Computed values

Mn8Si2B3 (Pmmn) | r²SCAN | energy above the convex hull: 65 meV atom⁻¹ | E_coh per atom: 4.45 eV atom⁻¹ | density of states at the Fermi level: 0.37 per eV per atom | γ_band: 11.4 mJ/(mol K²) | mass per unit volume: 6.23 g/cm3
VMo2 (Cmcm) | PBEsol+DMFT | Sommerfeld parameter γ: 4.809 mJ/(mol K²)